Calculated properties

Fe2CoNi [P4/mmm] was studied in r2SCAN, where its net magnetic moment equals 8.63 μB/formula unit.

Within r2SCAN, Tb4YN3 [R3m] (remark: 4f moments left out) is found to have a net magnetic moment of 0.00 μB/formula unit.